Within Boltzmann equation in the hybrid HSE06, with Mg's mass set to 112.4, MgZn3S4 (P-43m, cubic) (temperature: 300, mass of: Mg, mass: 112.4) is found to have a direction-averaged lattice thermal conductivity κ_lat at 300 K from the HSE06 phonon BTE with one element's atomic mass altered of 21.85 W/m·K, a lattice thermal conductivity along the most conductive direction at 300 K from the Boltzmann transport equation (HSE06, atomic mass of one element changed) of 21.85 W/m·K, a lattice thermal conductivity along the least conductive direction at 300 K (BTE, HSE06, atomic mass of one element changed) of 21.85 W/m·K, a κ_L,max/κ_L,min at 300 K (HSE06 phonon BTE, mass of one element altered) of 1.00, a mean lattice thermal conductivity κ_l at 300 K from HSE06 Boltzmann transport, with all elements monoisotopic and one assigned a different mass of 24.43 W/m·K and an average fractional linewidth Γ/ω at T = 300 K from the HSE06 phonon BTE with a fictitious mass for one atomic species of 1.50 %.